compound; symmetry; method; cell volume [Å³]; number of formula units Z
LiAlSi2O6; C2/c; GGA-PBE; 402.8; 4